Computed values

DFT (r2SCAN) run on ScYPtGa [Amm2] finished: unit cell volume = 168.4 Å³, number of atoms in the cell = 8
DFT (PBEsol) run on orthorhombic ZnGeN2 [Pna21] finished: unit cell volume (Z = 4) = 181.2 Å³, volume per atom = 11.33 Å³
r2SCAN+U run on CaF6MnSr [P312, no. 149] finished: unit cell volume (9 atoms) = 140.2 Å³
DFT (r2SCAN) run on CdPb3Y2 [Cmmm, no. 65] finished: unit cell volume (12 atoms) = 325.6 Å³, volume per atom = 27.13 Å³
DFT (r2SCAN) run on AlAu7Zn2 [C2/c, no. 15] finished: unit cell volume (Z = 4) = 666.0 Å³
DFT (r2SCAN) run on orthorhombic BeSiN2 [Pna21] finished: unit cell volume = 133.3 Å³, number of formula units Z = 4, volume per atom = 8.330 Å³
DFT (r2SCAN) run on alpha-O3W [P4/nmm, no. 129] finished: unit cell volume (8 atoms) = 111.6 Å³
DFT (r2SCAN) run on SrAlSnH [P3m1] finished: unit cell volume = 89.52 Å³, number of formula units Z = 1, volume per atom = 22.38 Å³
MACE-MPA-0 (machine-learned potential) run on CaLaTa2O6 [Fm-3m] finished: unit cell volume (Z = 4) = 529.3 Å³
optB88-vdW run on BaGe2Sn3 [P6/mmm, no. 191] finished: unit cell volume = 180.1 Å³, number of formula units Z = 1, volume per atom = 30.02 Å³
Stillinger-Weber (force field) run on ZnCdHg6S4Te2Se2 [Cm] finished: unit cell volume (32 atoms) = 866.6 Å³
DFT (r2SCAN) run on Ca3Ge8La [P-4m2, no. 115] finished: unit cell volume (12 atoms) = 284.3 Å³